First-principles data

HSE06 with spin–orbit coupling run on BeS4Zn3 [No. 121], hole carriers finished: highest power factor over relaxation time (with a coefficient of at least 100 microvolt per K, 300 K) = 16 ×10¹⁰ W/(m K² s)
r2SCAN+U run on iron phosphate [No. 33] (remark: without LO-TO splitting) finished: highest zone-center phonon frequency = 1182 cm-1
Boltzmann equation in r2SCAN+rVV10, with Be's mass set to 65.4 run on As2BeGe [No. 122], temperature: 300, mass of: Be, mass: 65.4 finished: share of the lattice thermal conductivity that is tunnelling between modes at 300 K by the Boltzmann equation in r2SCAN, with one element's mass changed = 1.00 %, share of the heat-carrying phonons' scattering that is by four-phonon collisions at 300 K by the Boltzmann equation in r2SCAN, with one element's mass changed = 6.5 %, free path beyond which half of the heat is carried at 300 K by the Boltzmann equation in r2SCAN, with one element's mass changed = 124.3 nm, lattice thermal conductivity along a at 300 K by the Boltzmann equation in r2SCAN, with one element's mass changed = 39.06 W/(m K), lattice thermal conductivity along b at 300 K by the Boltzmann equation in r2SCAN, with one element's mass changed = 39.06 W/(m K), lattice thermal conductivity along c at 300 K by the Boltzmann equation in r2SCAN, with one element's mass changed = 38.26 W/(m K)
r2SCAN meta-GGA run on BCo2Fe2Y [No. 35] finished: field gradient Vzz (B) = -0.26 ×10²¹ V/m², field gradient's asymmetry (B) = 0.08, quadrupole coupling size (B) = 0.257 MHz, highest NQR line (B) = 0.129 MHz
TASK run on Au2Pd3Sr [No. 191], neutral V_Sr defect, 36 atoms/cell finished: density of states within about 0.4 eV of the Fermi level = 0.565 states/eV per atom
r2SCAN+rVV10 run on amorphous Hf57Al23Mg20 oxide (remark: a learned potential made the glass; this method failed its lab check; its conductivities tend to be low) finished: Allen-Feldman thermal conductivity (100 K) = 0.381 W/(m K), Allen-Feldman thermal conductivity (150 K) = 0.554 W/(m K), Allen-Feldman thermal conductivity (200 K) = 0.690 W/(m K), Allen-Feldman thermal conductivity (250 K) = 0.791 W/(m K), Allen-Feldman thermal conductivity (400 K) = 0.956 W/(m K), Allen-Feldman thermal conductivity (500 K) = 1.01 W/(m K)
r2SCAN meta-GGA run on Cr4ZnC2As [P-6m2] finished: electrons per atom (filled shells, Cr 3d) = 5.0, band centre from the Fermi level (filled shells, Cr 3d) = -2.56 eV, electrons per atom (filled shells, Zn 3d) = 10, band centre from the Fermi level (filled shells, Zn 3d) = -7.20 eV, electrons per atom (filled shells, C 2p) = 3.4, band centre from the Fermi level (filled shells, C 2p) = -4.43 eV
r2SCAN meta-GGA run on Al3Pt4SnSr2 [No. 115] finished: absorption of a small sphere in water (400 to 700 nm) = 29 μm²/μm³, absorption of a small sphere in water (700 to 1350 nm) = 4.8 μm²/μm³